Simulation summary

With r²SCAN, we obtain for Zr3PdZn2 (P4mm) a number of interstitial electrons per formula unit of 0.27.

With r²SCAN, we obtain for Y5Ni2Zn (I4/mcm) a number of interstitial electrons per formula unit of 0.07.

Calculations on orthorhombic Au1 Ca6 Ni2 (Immm, orthorhombic) with r²SCAN yield a number of interstitial electrons per formula unit of 0.85.

With r²SCAN, we obtain for Sc12Ni6Ga (Im-3) a number of interstitial electrons per formula unit of 1.06.

With r²SCAN, we obtain for tetragonal As1 Ca5 Si2 (I4/mcm, tetragonal) a number of interstitial electrons per formula unit of 0.36.

Calculations on tetragonal Co2 Cu1 Sc5 (I4/mcm, tetragonal) with r²SCAN yield a number of interstitial electrons per formula unit of 0.05.

Calculations on orthorhombic Al1 Y5 (Cmmm, orthorhombic) with r²SCAN yield a number of interstitial electrons per formula unit of 0.42.

With r²SCAN, we obtain for hexagonal Ca10 Pt7 Si3 (P6<sub>3</sub>/mcm, hexagonal) a number of interstitial electrons per formula unit of 0.03.

With r²SCAN, we obtain for rhombohedral Ba6 N6 O1 Ru2 (R-3, rhombohedral) a number of interstitial electrons per formula unit of 0.13.

Calculations on monoclinic Hf1 Sc5 (C2/m, monoclinic) with r²SCAN yield a number of interstitial electrons per formula unit of 0.30.

With r²SCAN, we obtain for cubic Al1 Co1 La4 (F-43m, cubic) a number of interstitial electrons per formula unit of 0.02.

Calculations on cubic Ca6 Ge2 O1 (Fm-3m, cubic) with r²SCAN yield a number of interstitial electrons per formula unit of 0.98.